1. monoclinic AuAg3Sn4 (No. 12): MACE-MPA-0 (machine-learned potential) unit cell volume 385.8 Å³, number of atoms in the cell 16, volume per atom 24.11 Å³
2. hexagonal Ti3C2Sb (No. 194): PBEsol unit cell volume 155.2 Å³, number of atoms in the cell 12